Simulation summary

formula & space group & method & calculated width of the forbidden gap in the insulating spin sub-band [eV] \\
\hline
Np$_{6}$BaF$_{25}$ & R$\bar{3}$m & r2SCAN+U & 5.61 \\
AmLi$_{2}$N$_{2}$ & P$\bar{3}$m1 & r2SCAN meta-GGA & 3.44 \\